Calculated properties

## Ca3 Fe2 Mn1 O8 (P2₁)
r2SCAN+U results
electron mass (along b): 5.1 m_e
electron mass (at 3° from c): 6.2 m_e
electron mass (at 3° from the normal to the bc plane): 16 m_e

## baria (BaO) (P6₃/mmc)
DFT-LDA results
calculated band gap: 2.01 eV
experiment: BaO (Fm-3m): band gap = 4.2 eV (single crystal)

## Fe4 Pd1 (I4/mmm)
r2SCAN meta-GGA results
remark: the magnetic order is undecided
net magnetic moment: 0.00 μB per atom

## Ni1 P1 S4 (P1̄)
r2SCAN+rVV10 results
bulk modulus: 17 GPa